Simulation summary

According to hybrid DFT (HSE06), BiNbNiSe3 (space group P2_1/m, monoclinic) has a calculated band gap with spin-orbit coupling of 0.00 eV.